Q: What does r²SCAN give for In2HgS4 [Fd-3m]?
A: The pressure derivative of the band gap is 73.1 meV/GPa, the calculated hydrostatic deformation potential of the gap (dE_g/dlnV) is -5.29 eV, the calculated direct band gap deformation potential ∂E_g,dir/∂ln V is -6.06 eV and the bulk modulus (K) is 72.4 GPa.

Task: estimate the PBEsol result for RuBa2BO6 [Fm-3m] (remark: not the ground state; doubtful).
Answer: lowest zone-center optical phonon frequency (negative if imaginary) -644.8 cm⁻¹

Q: What does r²SCAN give for SrPdIn [Pbcm]?
A: The Re ε_r at 633 nm wavelength is -8.3 and the imaginary relative permittivity (2nk) at 633 nm is 15.

Task: estimate the r²SCAN result for Ag2GaSn [P21/m].
Answer: interband contribution to ε_2 at 0.5 eV 91, interband contribution to ε_2 at 0.75 eV 65, interband contribution to ε_2 at 1 eV 52, interband contribution to ε_2 at 1.25 eV 44, interband contribution to ε_2 at 1.5 eV 30 and interband contribution to ε_2 at 2 eV 19

Task: estimate the MACE-MPA-0 (machine-learned potential) result for MoN [P63/mmc] (-0.5% [0001] uniaxial strain).
Answer: energy relative to the unstrained structure 0.575 meV per atom and longitudinal stress in uniaxial tension (+) or compression (−) -3.721 GPa

Q: What does r²SCAN give for YPdBC [P4/nmm]?
A: The reflectance (λ = 450 nm) is 42 %, the reflectance (λ = 550 nm) is 41 %, the reflectance (λ = 633 nm) is 39 % and the reflectance (λ = 650 nm) is 39 %.

Q: What does r²SCAN give for ZnMnSc2 [P4/mmm]?
A: The E_form is -0.22 eV/atom.

Q: What does HSE06 give for Sn2Ge5C [Cmm2] (+0.8% isotropic strain within the (100) plane)?
A: The cell volume per atom is 22.6 Å^3/atom.